Simulation summary

La$_{2}$CuNiO$_{6}$ (space group P$\bar{1}$) was studied in r2SCAN+U, where its net magnetic moment equals 0.00 μB/atom.
Within r²SCAN, Co2RhSe4 (space group P-1) is found to have an elastic constant (C11) of 169 GPa, an elastic constant (C12) of 54.2 GPa, an elastic constant (C13) of 71.6 GPa, an elastic constant (C22) of 178 GPa, an elastic constant (C23) of 57.7 GPa and an elastic constant (C33) of 116 GPa.
Rb5NaSOTe (space group P4mm) was studied in HSE06, where its highest zone-centre vibration of the computed cell equals 427.7 cm⁻¹ and its energy of mixing from Rb5NaO2Te and Rb5NaS2Te in the P4/mmm structure equals 3.234 meV/atom.
Within B3LYP+SOC, Mg$_{2}$Hg$_{2}$TeSe$_{3}$ (space group Fmm2) is found to have a transverse speed of sound in a polycrystal of 1.736 km/s and an elastic Debye temperature of 185.2 K.
Na$_{2}$CdZn$_{3}$AlGaSe$_{8}$ (space group P1) was studied in PBEsol, where its mean electron effective mass equals 0.14 m_e.
Within r2SCAN with HSE06 band edges, a V$_{\mathrm{Lu}}$ center in pyrochlore Lu$_{2}$Sn$_{2}$O$_{7}$ is found to have a unpaired electrons (charge -2) of 1 and a unpaired electrons (charge -3) of 0.00.
NbRhCu$_{4}$ (space group F$\bar{4}$3m) (at 9 GPa) was studied in r2SCAN-L, where its density of states within about 0.2 eV of the Fermi level equals 0.310 states/eV per atom.
Within r2SCAN+D4, hexagonal GeSb$_{4}$Te$_{7}$ is found to have a formation energy of -0.11 eV/atom. Experimentally, it has a formation enthalpy of -135.32 kJ/mol (layered tetradymite-like, 298 K, silver-saturated, extrapolated from 455-505 K, EMF of galvanic cells).
Within r2SCAN+rVV10, C3H3NOS2 (space group P21/c) is found to have a mean Bader charge (C) of 0.46 e, a mean Bader charge (H) of 0.27 e, a mean Bader charge (O) of -1.23 e, a mean Bader charge (N) of -1.34 e and a mean Bader charge (S) of 0.20 e.
Within r²SCAN, a crystalline Ti$_{3}$W electrode on HfO$_{2}$, with 2 O/nm² at the interface (remark: a learned potential made the glass; this method failed its lab check) is found to have an effective work function of 3.620 eV.
Within HSE06, Li$_{2}$TiN$_{2}$ (space group P$\bar{3}$m1) is found to have a calculated band gap of 1.90 eV.
Ba$_{3}$PtPd$_{8}$ (space group R$\bar{3}$m) was studied in PET-OMAD-S (machine-learned potential), where its lowest optical phonon at the zone centre (negative if imaginary) equals 61.93 cm⁻¹.
Within r²SCAN, a (111)-oriented surface of Y$_{4}$Ga$_{2}$O (space group Cmce) is found to have a surface energy of 1.13 J/m2.
Hole carriers in MgCu$_{4}$Sn (space group F$\bar{4}$3m) was studied in HSE06 with spin–orbit coupling, where its Seebeck coefficient at 300 K (doping 1e+18 per cm³) equals 6 μV/K, its Seebeck coefficient at 300 K (doping 1e+19 per cm³) equals 6 μV/K, its Seebeck coefficient at 300 K (doping 1e+20 per cm³) equals 6 μV/K and its Seebeck coefficient at 300 K (doping 1e+21 per cm³) equals 8 μV/K.
Within r²SCAN, Ag$_{8}$As (space group I4/mmm) is found to have an electrons per atom (filled shells, Ag 4d) of 9.9, a band centre from the Fermi level (filled shells, Ag 4d) of -4.73 eV, an electrons per atom (filled shells, As 4s) of 1.9, a band centre from the Fermi level (filled shells, As 4s) of -10.75 eV, an electrons per atom (filled shells, As 4p) of 4.0 and a band centre from the Fermi level (filled shells, As 4p) of -3.31 eV.
A (103)-oriented surface of ZnIn$_{2}$SnSb$_{4}$ (space group I$\bar{4}$2m) was studied in r2SCAN+rVV10, where its surface energy equals 0.67 J/m2.
Na2MnSe3 (space group C2/m) was studied in r2SCAN with spin–orbit coupling, where its orbital moments (spins along b, Mn) equals 0.022 μB.
Within r²SCAN, SrIrSiN (space group P4/nmm) is found to have a formation energy of -1.16 eV/atom.
Cs$_{2}$Sr(TeO$_{3}$)$_{2}$ (space group R$\bar{3}$m) was studied in r2SCAN shifted to the HSE06 gap, where its refractive index at 589 nm (across c) equals 1.88 and its refractive index at 589 nm (along c) equals 1.74.
A (010)-oriented surface of Au$_{3}$GeSb (space group P$\bar{1}$) (12.4 Å film) was studied in PBEsol+D3(BJ), where its density of states within about 0.2 eV of the Fermi level equals 0.379 states/eV per atom.
SrCaZnBi$_{2}$ (space group Cmc2$_{1}$) was studied in r2SCAN with spin–orbit coupling (remark: The undoped crystal's own electrons and holes change the coefficient by 10 μV/K or more up to 10¹⁹ per cm³ at 300 K, up to 10²⁰ at 600 K and up to 10²⁰ at 900 K, and the second set's often at heavier doping and lower temperature too. Those values, of which some even have their sign reversed, hang on the overlap, and on giving electrons and holes the same relaxation time. r2SCAN can close a real gap. HSE06 gives these bands no gap), where its undoped Seebeck coefficient with scattering by density of states (300 K) equals -4 μV/K, its undoped Seebeck coefficient with scattering by density of states (600 K) equals -5 μV/K and its undoped Seebeck coefficient with scattering by density of states (900 K) equals -2 μV/K.
Y$_{2}$MgPd$_{9}$ (space group P4/mmm) was studied in r²SCAN, where its plasma frequency equals 4.06 eV, its rms Fermi velocity equals 3.70 ×10⁵ m/s, its resistivity times mean free path equals 13.7 ×10⁻¹⁶ Ω m², its lowest plasma frequency equals 3.39 eV, its highest plasma frequency equals 4.36 eV and its resistivity times mean free path along best axis equals 12.7 ×10⁻¹⁶ Ω m².
Sc$_{2}$AuZn$_{3}$ (space group Pmm2) was studied in r²SCAN, where its plasma frequency equals 4.37 eV, its rms Fermi velocity equals 5.08 ×10⁵ m/s, its resistivity times mean free path equals 14.0 ×10⁻¹⁶ Ω m², its lowest plasma frequency equals 3.29 eV, its highest plasma frequency equals 5.79 eV and its resistivity times mean free path along best axis equals 8.49 ×10⁻¹⁶ Ω m².
Within r²SCAN, MnCo$_{2}$Al$_{4}$ (space group R$\bar{3}$m) is found to have a largest atomic moment of 3.17 μB, a magnetisation of 0.00 T, a size of the spin polarisation at Fermi level of 0.00 % and a lead of parallel spins over the best other order of -15 meV per magnetic atom.